{"formula": "ordered CdTe0.2S0.8", "sg": "I-4m2", "xc": "r2SCAN+rVV10 and r2SCAN", "remark": "signs depend on the cell's orientation", "piezoelectric charge coefficient d15 [pC/N]": -11.4, "piezoelectric charge coefficient d31 [pC/N]": -5.8}
{"formula": "BaAg2SiTeSe3", "sg": "P1", "xc": "r2SCAN+rVV10 and r2SCAN", "remark": "signs depend on the cell's orientation", "piezoelectric charge coefficient d21 [pC/N]": -4.6, "piezoelectric charge coefficient d22 [pC/N]": 6.7, "piezoelectric charge coefficient d23 [pC/N]": -0.3, "piezoelectric charge coefficient d24 [pC/N]": -1.8, "piezoelectric charge coefficient d25 [pC/N]": -2.3, "piezoelectric charge coefficient d26 [pC/N]": -8.3}
{"formula": "Ba8In8O19", "sg": "Cm", "xc": "DFT-r2SCAN", "remark": "signs depend on the cell's orientation", "piezoelectric charge coefficient d11 [pC/N]": 1.1, "piezoelectric charge coefficient d12 [pC/N]": -4.0, "piezoelectric charge coefficient d13 [pC/N]": 1.4, "piezoelectric charge coefficient d15 [pC/N]": 1.8, "piezoelectric charge coefficient d24 [pC/N]": -6.2, "piezoelectric charge coefficient d26 [pC/N]": -4.8}
{"formula": "MgGa2SiAs4", "sg": "I-42m", "xc": "DFT-r2SCAN", "remark": "signs depend on the cell's orientation", "piezoelectric charge coefficient d14 [pC/N]": 1.1, "piezoelectric charge coefficient d36 [pC/N]": 1.2}
{"formula": "SrCaZnAsP", "sg": "Cmc21", "xc": "DFT-r2SCAN", "remark": "signs depend on the cell's orientation", "piezoelectric charge coefficient d15 [pC/N]": 4.3, "piezoelectric charge coefficient d24 [pC/N]": 11.9, "piezoelectric charge coefficient d31 [pC/N]": 1.6, "piezoelectric charge coefficient d32 [pC/N]": 15.7, "piezoelectric charge coefficient d33 [pC/N]": -24.8}
{"formula": "Nb2RuPdSn2 intermetallic", "sg": "I-42d", "xc": "DFT-r2SCAN", "remark": "signs depend on the cell's orientation", "piezoelectric charge coefficient d14 [pC/N]": 13.5, "piezoelectric charge coefficient d36 [pC/N]": 15.5}
{"formula": "TaV2O6 (tantalum vanadium oxide)", "sg": "P1", "xc": "r2SCAN+U and HSE06", "remark": "signs depend on the cell's orientation", "piezoelectric charge coefficient d21 [pC/N]": 2.7, "piezoelectric charge coefficient d22 [pC/N]": -2.7, "piezoelectric charge coefficient d23 [pC/N]": -2.8, "piezoelectric charge coefficient d24 [pC/N]": -1.9, "piezoelectric charge coefficient d25 [pC/N]": 1.8, "piezoelectric charge coefficient d26 [pC/N]": -8.1}
{"formula": "PbSnTe2", "sg": "R3m", "xc": "r2SCAN+rVV10 and r2SCAN", "remark": "signs depend on the cell's orientation", "piezoelectric charge coefficient d15 [pC/N]": -66.6, "piezoelectric charge coefficient d22 [pC/N]": 26.9, "piezoelectric charge coefficient d31 [pC/N]": 9.8, "piezoelectric charge coefficient d33 [pC/N]": -80.2}
{"formula": "NiGeO2", "sg": "P1", "xc": "r2SCAN+U and HSE06", "remark": "signs depend on the cell's orientation", "piezoelectric charge coefficient d31 [pC/N]": -6.7, "piezoelectric charge coefficient d32 [pC/N]": -12.1, "piezoelectric charge coefficient d33 [pC/N]": -38.6, "piezoelectric charge coefficient d34 [pC/N]": 20.5, "piezoelectric charge coefficient d35 [pC/N]": -68.0, "piezoelectric charge coefficient d36 [pC/N]": 31.0}
{"formula": "BaSr2Mn2Si4O14", "sg": "C2", "xc": "r2SCAN+U and HSE06", "remark": "signs depend on the cell's orientation", "piezoelectric charge coefficient d14 [pC/N]": -2.2, "piezoelectric charge coefficient d16 [pC/N]": 22.9, "piezoelectric charge coefficient d21 [pC/N]": 2.4, "piezoelectric charge coefficient d22 [pC/N]": -1.6, "piezoelectric charge coefficient d23 [pC/N]": 0.4, "piezoelectric charge coefficient d25 [pC/N]": -1.6}
{"formula": "chalcopyrite AgAlS2", "sg": "I-42d", "xc": "DFT-r2SCAN", "remark": "signs depend on the cell's orientation", "piezoelectric charge coefficient d14 [pC/N]": 13.5, "piezoelectric charge coefficient d36 [pC/N]": 4.9}
{"formula": "AgCoRhF6 (silver cobalt rhodium fluoride)", "sg": "P312", "xc": "r2SCAN+U and HSE06", "remark": "signs depend on the cell's orientation", "piezoelectric charge coefficient d14 [pC/N]": 3.4, "piezoelectric charge coefficient d22 [pC/N]": 2.0}
{"formula": "TeSe3O9", "sg": "Cc", "xc": "DFT-r2SCAN", "remark": "signs depend on the cell's orientation", "piezoelectric charge coefficient d31 [pC/N]": -11.8, "piezoelectric charge coefficient d32 [pC/N]": -4.3, "piezoelectric charge coefficient d33 [pC/N]": 5.0, "piezoelectric charge coefficient d35 [pC/N]": -11.8}
{"formula": "Ag3InF8 (silver indium fluoride)", "sg": "P1", "xc": "PBEsol+U", "remark": "signs depend on the cell's orientation", "piezoelectric charge coefficient d31 [pC/N]": 0.8, "piezoelectric charge coefficient d32 [pC/N]": -0.9, "piezoelectric charge coefficient d33 [pC/N]": 1.6, "piezoelectric charge coefficient d34 [pC/N]": 1.3, "piezoelectric charge coefficient d35 [pC/N]": 0.1, "piezoelectric charge coefficient d36 [pC/N]": -2.7}
{"formula": "SrGa2Te4 (strontium gallium telluride)", "sg": "I422", "xc": "r2SCAN+rVV10 and r2SCAN", "remark": "signs depend on the cell's orientation", "piezoelectric charge coefficient d14 [pC/N]": -4.4}
{"formula": "ordered Cd0.5Zn0.5Se", "sg": "Pmn21", "xc": "r2SCAN+rVV10 and r2SCAN", "remark": "signs depend on the cell's orientation", "piezoelectric charge coefficient d15 [pC/N]": 5.9, "piezoelectric charge coefficient d24 [pC/N]": 6.8, "piezoelectric charge coefficient d31 [pC/N]": 2.1, "piezoelectric charge coefficient d32 [pC/N]": 2.6, "piezoelectric charge coefficient d33 [pC/N]": -4.6}